DFT results

* Sb(TeO3)Cl (Pnma), scheme: MBD-FI, parts: layers: HSE06+MBD-FI (on r²SCAN+D4's structures) HSE06+MBD-FI exfoliation energy 26.3 meV/Å^2